KScSe2 (P4/mbm); DFT-r2SCAN; cell volume V (Z = 2): 229.2 Å³
RhSbSe$_2$S (Pnma, #62); DFT-r2SCAN; unit cell volume (20 atoms): 448.4 Å³
In$_3$Au$_3$Sb (R$\bar{3}$, #148); DFT-PBEsol; cell volume (hexagonal axes): 1004 Å³; number of atoms in the cell: 42
Cs$_2$GeTe$_2$S (P$\bar{1}$, #2); r²SCAN+rVV10; unit cell volume: 476.4 Å³; number of formula units Z: 2; volume per atom: 39.70 Å³
BaCO$_3$ (R$\bar{3}$c, #167); PBE0; volume of the unit cell (hexagonal axes): 512.7 Å³; number of atoms in the cell: 30
Pt$_4$Ti$_3$ (I4/mmm, #139); DFT-r2SCAN; unit cell volume: 223.5 Å³; number of atoms in the cell: 14
In$_3$Ni (P4$_2$/mnm, #136); SevenNet-0 (machine-learned potential); cell volume: 347.7 Å³; number of formula units Z: 4
Ni8P (I4/mmm); PET-OMat-S (machine-learned potential); unit-cell volume (Z = 2): 191.5 Å³